Computed values

compound, symmetry, functional, energy of formation [eV/atom]
GaO6Sc2Ti, "Pna21, orthorhombic", DFT-HSE06, -3.13
Hf2O8SnZr, "I-42m, tetragonal", SevenNet-0 (machine-learned potential), -2.99
ordered CdSe0.8S0.2, "P3m1, trigonal", r2SCAN+rVV10, -0.73
Ag2Ba2S2Se, "C2/m, monoclinic", r2SCAN+rVV10, -1.40